Calculated properties

- sperrylite (PtAs2): r2SCAN+SOC (remark: The undoped crystal's own electrons and holes change the coefficient by 10 μV/K or more up to 10¹⁹ per cm³ at 600 K and up to 10¹⁹ at 900 K, and the second set's often at heavier doping and lower temperature too. Those values hang on the gap, and on giving electrons and holes the same relaxation time. r2SCAN usually makes a gap too narrow. HSE06 gives these bands a gap of 0.64 eV) undoped Seebeck coefficient (300 K) -71 μV/K, undoped Seebeck coefficient (600 K) -16 μV/K, undoped Seebeck coefficient (900 K) 1 μV/K
- K2Se3 [Cmc21, orthorhombic]: r2SCAN+SOC (remark: The undoped crystal's own electrons and holes change the coefficient by 10 μV/K or more up to 10¹⁹ per cm³ at 900 K, and the second set's often at heavier doping and lower temperature too. Those values, of which some even have their sign reversed, hang on the gap, and on giving electrons and holes the same relaxation time. r2SCAN usually makes a gap too narrow. HSE06 gives these bands a gap of 1.49 eV) undoped Seebeck coefficient (a, 600 K) -714 μV/K, undoped Seebeck coefficient (a, 900 K) -525 μV/K, undoped Seebeck coefficient (b, 600 K) 150 μV/K, undoped Seebeck coefficient (b, 900 K) 138 μV/K, undoped Seebeck coefficient (c, 600 K) -443 μV/K, undoped Seebeck coefficient (c, 900 K) -372 μV/K